Pt4 Ta1 Zr1 [C2/m, monoclinic] was studied in r²SCAN, where its mean interband ε2 from 800 to 2500 nm equals 13. Mg2 Si1 Zn1 [Amm2, orthorhombic] was studied in r²SCAN, where its mean interband ε2 from 800 to 2500 nm equals 9.4. Al3 Au2 Cu1 Zr3 [P-62m, hexagonal] was studied in r²SCAN, where its mean interband ε2 from 800 to 2500 nm equals 41. Within r²SCAN, La4Ni2C5 [Pmm2] is found to have a mean interband ε2 from 800 to 2500 nm of 14. Ir3 Ti4 W1 [P4/mmm, tetragonal] was studied in r²SCAN, where its mean interband ε2 from 800 to 2500 nm equals 41. Mo1 Ru3 [Imm2, orthorhombic] was studied in r²SCAN, where its mean interband ε2 from 800 to 2500 nm equals 60. Within r²SCAN, Ca1 Ge2 La1 Mg2 [P-3m1, trigonal] is found to have a mean interband ε2 from 800 to 2500 nm of 13. Within r²SCAN, Mn2 V3 W1 [P4/mmm, tetragonal] is found to have a mean interband ε2 from 800 to 2500 nm of 42. Within r²SCAN, Cr8 Ta3 Ti1 [R3m, rhombohedral] is found to have a mean interband ε2 from 800 to 2500 nm of 29. Au1 N1 Sc2 [Cmcm, orthorhombic] was studied in r²SCAN, where its mean interband ε2 from 800 to 2500 nm equals 20. Within r²SCAN, C1 Ca1 Ge1 Ru2 [Cmcm, orthorhombic] is found to have a mean interband ε2 from 800 to 2500 nm of 32. La2Rh2Ge [C2/c] was studied in r²SCAN, where its mean interband ε2 from 800 to 2500 nm equals 32. Al2 Au1 Ca1 Ga1 [I4mm, tetragonal] was studied in r²SCAN, where its mean interband ε2 from 800 to 2500 nm equals 15. Ga6 Rh5 Zn1 [Immm, orthorhombic] was studied in r²SCAN, where its mean interband ε2 from 800 to 2500 nm equals 28. Ag1 Pd4 Sb1 [C2/m, monoclinic] was studied in r²SCAN, where its mean interband ε2 from 800 to 2500 nm equals 39. Within r²SCAN+rVV10, Bi1 Se2 Te1 Y4 [P2/m, monoclinic] is found to have a mean interband ε2 from 800 to 2500 nm of 18. V4AlC2As [P-6m2] was studied in r²SCAN, where its mean interband ε2 from 800 to 2500 nm equals 37. C3 Cr1 La3 [Cmcm, orthorhombic] was studied in r²SCAN, where its mean interband ε2 from 800 to 2500 nm equals 13. Within r²SCAN+rVV10, BiGeTe3 [P21/m] is found to have a mean interband ε2 from 800 to 2500 nm of 17. Within r²SCAN, Ag1 Au4 Zn4 [I4/m, tetragonal] is found to have a mean interband ε2 from 800 to 2500 nm of 42. Within r²SCAN, Au3 Ga4 In1 La2 [P-4m2, tetragonal] is found to have a mean interband ε2 from 800 to 2500 nm of 26. Dy1 Se1 [Fm-3m, cubic] was studied in r²SCAN, where its mean interband ε2 from 800 to 2500 nm equals 2.1. La1 Lu1 Ni2 Si4 [Amm2, orthorhombic] was studied in r²SCAN, where its mean interband ε2 from 800 to 2500 nm equals 23. Within r²SCAN+rVV10, La6Ir2Se3S [C2/m] is found to have a mean interband ε2 from 800 to 2500 nm of 19. La4Rh2I [R-3m] was studied in r²SCAN+rVV10, where its mean interband ε2 from 800 to 2500 nm equals 26. Cu2 Sc1 Si3 [C2/m, monoclinic] was studied in r²SCAN, where its mean interband ε2 from 800 to 2500 nm equals 35. Within r²SCAN+rVV10, Bi4 Ca1 Pd3 Sr2 [P-4m2, tetragonal] is found to have a mean interband ε2 from 800 to 2500 nm of 25. Ag1 Mg5 Pt6 [Immm, orthorhombic] was studied in r²SCAN, where its mean interband ε2 from 800 to 2500 nm equals 17. Within r²SCAN, Rh6 Se8 Sr1 [R-3, rhombohedral] is found to have a mean interband ε2 from 800 to 2500 nm of 22. Within r²SCAN, Al2 La1 Zn2 [P4/nmm, tetragonal] is found to have a mean interband ε2 from 800 to 2500 nm of 27. Within r²SCAN, Ni2CuGa2 [P4/mbm] is found to have a mean interband ε2 from 800 to 2500 nm of 21. Within r²SCAN, La2 Pd2 Si1 [Immm, orthorhombic] is found to have a mean interband ε2 from 800 to 2500 nm of 28.